Compound; Symmetry; Functional; Computed band gap [eV]
hexagonal Rb2ZrSi3O9; P63/m; HSE06 hybrid DFT; 6.66